First-principles data

[PBEsol] Al2TiSi in No. 139, fixed ZrAl2Si cell: resistivity times mean free path, ρλ (in the basal plane) = 15.19 10⁻¹⁶ Ω m², resistivity times mean free path, ρλ (along c) = 12.34 10⁻¹⁶ Ω m²